Compound, Space group, Case, experimental value, Theory, Remark, Result
Ibam SiSe2(100) on R-3m Bi2Te3(0001), -, -, -, r2SCAN+rVV10 with HSE06 band edges, -, valence-band offset (SiSe2 minus Bi2Te3) -0.884 eV; conduction-band offset (SiSe2 minus Bi2Te3) 1.51 eV
orthorhombic O4PdZr, Cmmm, -, -, r²SCAN, -, crystallographic density Dx 6.15 g cm⁻³; energy relative to competing phases 85 meV atom⁻¹; atomisation energy per atom 5.54 eV/atom
tetragonal As5Co5V4, I-4, at 600 K, -, r²SCAN, -, lattice component of thermal conductivity (κl) 8.6 W/(m·K); isotopically pure lattice thermal conductivity 8.6 W/(m·K); phonon thermal conductivity for a grain size of 100 nm 5.7 W/(m·K); lattice heat diffusivity 3.1 mm²/s; isochoric heat capacity Cv 2.81 MJ/(m³ K); Cv-weighted anharmonic phonon linewidth as % of frequency 0.77
hexagonal Cu4Ge2Zr3, P-62m, -, -, r²SCAN, -, EFG tensor eigenvalue Vzz for Zr -3.05 ×10²¹ V/m²; ηQ(Zr) 0.12; magnitude of e²qQ/h at the Zr site 13.0 MHz; position of the highest-frequency peak in the zirconium NQR spectrum 3.88 MHz; EFG tensor eigenvalue Vzz for Ge -5.14 ×10²¹ V/m²; ηQ(Ge) 0.00
tetragonal Na6PS8V, P-4, -, -, HSE, -, computed direct band gap 2.60 eV; crystallographic density Dx 2.27 g cm⁻³; energy relative to competing phases 19 meV atom⁻¹
non-crystalline TiO2-Ta2O5-Al2O3 (molar ratio 69.3:23.5:7.2), -, -, -, r²SCAN, a learned potential made the glass, εs 19.135
monoclinic Ni2O5Zn2, C2/m, -, -, r2SCAN+U, -, maximum atomic magnetic moment μ_max 1.68 Bohr magnetons; magnetization 0.00 T; energy gain of the FM state over the most stable alternative spin configuration -31 meV per magnetic atom
triclinic C15H13ClN2OS, P-1, -, -, r2SCAN+rVV10, -, magnitude of e²qQ/h at the S site 33.5 MHz; position of the highest-frequency peak in the sulfur NQR spectrum 18.0 MHz; EFG tensor eigenvalue Vzz for Cl 34.7 ×10²¹ V/m²; ηQ(Cl) 0.11; magnitude of e²qQ/h at the Cl site 68.5 MHz; position of the highest-frequency peak in the chlorine NQR spectrum 34.3 MHz
monoclinic La5Te7, C2/m, -, -, r2SCAN+rVV10, -, avg. Bader charge (La) 1.70 e; avg. Bader charge (Te) -1.21 e
NaAgIn2Te4, I-42m, -, -, GGA-PBEsol, -, unit-cell parameter a 6.378 Å; c-axis lattice parameter 13.71 Å; crystallographic density Dx 5.186 g cm⁻³; average nearest-neighbor distance 2.796 Å; In–neighbour distance averaged over the 4 closest atoms 2.808 Å
cubic Cu3Hf4O12Sr, Im-3, -, -, r2SCAN+U, -, magnitude of the Cu spin magnetic moment with spin-orbit coupling 0.70 Bohr magnetons
tetragonal Cu2O2Sr, I41/amd, -, -, r2SCANh, -, magnetic moment per atom 0.00 Bohr magnetons per atom
triclinic FeGaSc4, P-1, -, -, r²SCAN, -, maximum integrated spin magnetization within an atomic sphere 2.03 Bohr magnetons
tetragonal NbZnZr2, P4/mmm, -, -, r²SCAN, -, C11 140 GPa; C12 123 GPa; C13 88.7 GPa; C33 127 GPa; C44 56.4 GPa; C66 50.9 GPa
rhombohedral B2BaO6Zr, R-3c, at 300 K, -, r²SCAN, -, 50% quantile of the κL-weighted phonon frequency distribution for a 100 nm grain size 74 cm-1; 90% quantile of the κL-weighted phonon frequency distribution for a 100 nm grain size 245 cm-1
triclinic Ge7Si25, P1, hole carriers, -, HSE06 with spin–orbit coupling, -, maximum PF/τ at 300 K 8.7 ×10¹⁰ W/(m K² s); maximum PF/τ at 600 K 29 ×10¹⁰ W/(m K² s); maximum PF/τ at 900 K 53 ×10¹⁰ W/(m K² s)
AlO, I4/mmm, -, -, BEEF-vdW, -, E_f -2.38 eV/atom
chalcopyrite AlCuS2, -, +2% biaxial strain in the (110) plane, "unstrained AlCuS2 (chalcopyrite, I-42d): refractive index 2.4", r²SCAN, -, strong optical absorption onset E_onset at 10 μm⁻¹ 3.288 eV; reflectance at 589 nm 21.06 %; real refractive index (589 nm) 2.696; extinction coefficient at 589 nm 0.005; real refractive index (193 nm) 2.865; extinction coefficient at 193 nm 1.047
cubic Au3Cr, Pm-3m, -, -, vdW-DF2, -, lowest ω_opt(Γ) (< 0 if imaginary) 66.15 cm-1
orthorhombic BiBrO2Ra, Cmcm, -, -, r2SCAN+rVV10, -, EFG tensor eigenvalue Vzz for O 6.17 ×10²¹ V/m²; ηQ(O) 0.76; magnitude of e²qQ/h at the O site 3.82 MHz; position of the highest-frequency peak in the oxygen NQR spectrum 1.05 MHz; EFG tensor eigenvalue Vzz for Br -0.82 ×10²¹ V/m²; ηQ(Br) 0.21
Zr3Ru4Sb, R-3m, -, -, r²SCAN, -, "volume dependence of the magnetic moment, ∂ln m/∂ln V 4.21; incompressibility K 188 GPa"
trigonal Cu2O4Zn3, P-3m1, -, -, r²SCAN, -, computed direct band gap 0.37 eV
alpha-N5P3, C2/c, "Li_i defect, in equilibrium with the phases into which the crystal would decompose", -, r2SCAN with HSE06 band edges, further charges may be stable, formation energy with the Fermi level at midgap 1.57 eV
monoclinic AlInN4Sc2, P2/m, -, -, WC, doubtful, mh* (harmonic average over directions) 0.847 m_0
tetragonal ordered Hf0.5Ti0.5Li, P4mm, -, -, GGA-PBEsol, -, atomic volume 19.3 Å³/atom
orthorhombic B4OsY, Pbam, -, -, r²SCAN, -, interband part of Im ε(ω) at a photon energy of 3 eV 13; interband part of Im ε(ω) at a photon energy of 5 eV 12
monoclinic Ca3Ga4Ge4, C2/m, -, -, r²SCAN, -, bulk elastic modulus 56 GPa
triclinic CuGeIn2O6, P1, -, -, r2SCAN+U, -, distance between the nearest germanium and oxygen atoms 1.84 Å; distance between the nearest copper and oxygen atoms 1.95 Å; distance between the nearest indium and oxygen atoms 2.08 Å
triclinic Cl6K2RbTi, P1, -, -, r2SCAN+U+rVV10, -, EFG tensor eigenvalue Vzz for Rb 1.75 ×10²¹ V/m²; ηQ(Rb) 0.24; magnitude of e²qQ/h at the Rb site 5.65 MHz; position of the highest-frequency peak in the rubidium NQR spectrum 2.85 MHz; EFG tensor eigenvalue Vzz for Ti 9.06 ×10²¹ V/m²; ηQ(Ti) 0.09
tetragonal AuGe3Sr, I4mm, -, -, WC, -, lowest ω_opt(Γ) (< 0 if imaginary) 68.15 cm-1
ScTi3Ni4, R-3m, -, -, r²SCAN, -, real dielectric function ε1(633 nm) 2.2; ε″(633 nm) 13
Na2Au, I4/mcm, -, -, r²SCAN, -, spectral extent of optical hyperbolicity 0.00 eV; mean imaginary dielectric constant ε₂ due to interband transitions at wavelengths of 800 to 2500 nm 13